DFT results

formula  space group  method  remark  result
Cu3NiTi8S16  R3m  r²SCAN  -  net moment 2.16 μB/formula unit
UCo2Ge2  I4/mmm  r²SCAN  -  magnetic moment per formula unit 3.89 μB
perovskite CaTcO3  -  r²SCAN  -  net moment per formula unit 0.00 μB
DyMoC2  Pnma  GGA-PBEsol  4f moments left out  magnetic moment 0.00 μB/formula unit
KAg2PS4  I-42m  r²SCAN  -  net magnetic moment 0.00 μB per formula unit
MnFe5Pt6  Cmmm  GGA-PBEsol  not the ground state  total magnetic moment 19.77 μB/formula unit
C8H8CuN10O4  P21/c  r²SCAN+rVV10  -  magnetic moment 1.00 μB/formula unit
FeSbO2F2  C2/c  r²SCAN+U  -  magnetic moment 0.00 μB/formula unit
HfZrRe2  Fm-3m  r²SCAN  -  total magnetic moment per formula unit 0.00 μB
cubic Na3SbSe4  I-43m  r²SCAN+rVV10  -  magnetic moment per formula unit 0.00 μB
B2SeS  P213  HSE06  -  net magnetic moment 0.00 μB per formula unit
calcite-type ScBO3  R-3c  r²SCAN+rVV10  -  magnetic moment 0.00 μB/formula unit
HfVSe4  Cmmm  HSE06  another spin order may be lower  net moment 1.25 μB/formula unit
SrCaMnSe3  Pnma  r²SCAN+rVV10  -  magnetic moment 0.00 μB/formula unit
BaPd5As3  Cmcm  r²SCAN  -  magnetic moment 0.00 μB per formula unit
Be3TeSe2  Cc  r²SCAN+rVV10  -  total magnetic moment 0.00 μB per formula unit
In2FeCo9N3  P-3m1  r²SCAN  another spin order may be lower  magnetic moment per formula unit 14.64 μB
SmCr4Al8  I4/mmm  r²SCAN  4f moments left out  total magnetic moment per formula unit 0.00 μB
LiMg2Au  Fm-3m  r²SCAN  -  total magnetic moment 0.00 μB/formula unit
BiHg2F5  Amm2  optB86b-vdW  -  total spin moment 0.00 μB per formula unit
K4HfSe4  I-42m  HSE06  -  total magnetic moment per formula unit 0.00 μ_B
PSBr3  Pnma  r²SCAN+D4  -  net magnetic moment 0.00 μB per formula unit
XA-type Ti2CoAl  -  HSE06  doubtful; another spin order may be lower  magnetic moment 2.03 μB/formula unit
trigonal Ge2Sb2Te5  -  HSE06+D3  -  net magnetic moment 0.00 μB/formula unit
WMn4  I4/m  BEEF-vdW  another spin order may be lower  magnetic moment 4.88 μB per formula unit
NiAlS2  I-42d  HSE06  another spin order may be lower  total magnetic moment 1.0 μB/formula unit
CaEuPt2  Cmcm  r²SCAN  -  total spin moment per formula unit 0.00 μB
Lu4Ni4Pb3  Immm  r²SCAN+rVV10  -  total magnetic moment 0.00 μB/formula unit
BiRuO3  Pm-3m  rev-vdW-DF2  another spin order may be lower  net magnetic moment 0.92 μB per formula unit
Hf7ZrO16  P-1  r²SCAN+rVV10  -  magnetic moment 0.00 μB per formula unit
Be2GeON2  P21  r²SCAN  -  total spin moment per formula unit 0.00 μB
TlGeTe2  P-421m  r²SCAN+rVV10  -  total magnetic moment per formula unit 0.00 μ_B